- OF2 (Pnma), at 2 GPa: r²SCAN+D3(BJ) calculated min. direct gap 3.054 eV
- monoclinic La₄SbAs₂Se (P2/m): r²SCAN+rVV10 Re(ε) at 633 nm 9.2, imaginary part of the dielectric function at 633 nm 6.6
- monoclinic MoPbBr₆ (C2/m): r²SCAN+U+rVV10 Pb 6s electron count per atom (filled states) 1.8, Pb 6s-band center vs. VBM (occupied states) -6.93 eV, Pb 6p electron count per atom (filled states) 1.5, Mo 4d electron count per atom (filled states) 4.6, Mo 4d-band center vs. VBM (occupied states) -2.76 eV, Br 4p electron count per atom (filled states) 5.3
- tetragonal NbP(001)/cubic Si(100) interface, lattice match 3: r²SCAN+rVV10 d_min (film–substrate) 2.42 Å